{"formula": "Ni2TiZn", "sg": "Fm-3m, #225", "case": "gap: HSE06, wavelength: 438, period: 120, width: 36, height: 180", "xc": "r²SCAN, with independent particles", "film refractive index at 438 nm": 3.47, "extinction coefficient κ of the film at a wavelength of 438 nm": 2.94}